Simulation summary

Q: What does r²SCAN give for tetragonal Ni$_{4}$Pt$_{5}$Zn in P4/mmm, tetragonal?
A: The states at Fermi level with spin-orbit coupling is 0.85 per eV per atom and the cohesive energy with spin-orbit coupling is 4.75 eV/atom.